Tl2MoBr5I [I4mm] by mBEEF (remark: another spin order may be lower) -> magnetic moment 2.00 μB per formula unit
Sc5Te2 [Cmcm, no. 63] by r2SCAN meta-GGA (remark: the magnetic order is undecided) -> magnetic moment 1.13 μB per formula unit
Ni6FeW [P4/mmm, no. 123] by DFT (PBEsol) (remark: another spin order may be lower) -> magnetic moment 4.59 μB per formula unit
CuMnNiF6 [P42nm] by r2SCAN meta-GGA -> magnetic moment 0.01 μB per formula unit
NiNa2RbO3 [Pmmn, no. 59] by r2SCAN meta-GGA -> magnetic moment 0.00 μB per formula unit
Freon 13 [Cmc21, no. 36] by HSE06+D3 -> magnetic moment 0.00 μB per formula unit
Cu3Ti2 [Cmcm, no. 63] by mBEEF (remark: other calculations of this phase find no net moment) -> magnetic moment 1.51 μB per formula unit
AgScB4S8 [C2] by r2SCAN meta-GGA -> magnetic moment 0.00 μB per formula unit
alpha-trilithium nitride by r2SCAN meta-GGA -> magnetic moment 0.00 μB per formula unit
Cu2PrSi2 [I4/mmm, no. 139] by r2SCAN meta-GGA (remark: 4f moments left out) -> magnetic moment 0.00 μB per formula unit
Au2Pd4MnMgN2 [I4/mmm, no. 139] by HISS (remark: not the ground state) -> magnetic moment 4.07 μB per formula unit
FeIr4In3 [P4/mmm] by r2SCAN meta-GGA (remark: another spin order may be lower) -> magnetic moment 4.47 μB per formula unit
ZnFe8 [I4/mmm, no. 139] by optPBE-vdW -> magnetic moment 18.71 μB per formula unit
Zr2SrO5 [Fddd, no. 70] by r2SCAN meta-GGA -> magnetic moment 0.00 μB per formula unit
PtPb [P63/mmc] by r2SCAN meta-GGA -> magnetic moment 0.00 μB per formula unit
Na6H2TeS [P4/mmm, no. 123] by r2SCAN+rVV10 -> magnetic moment 0.00 μB per formula unit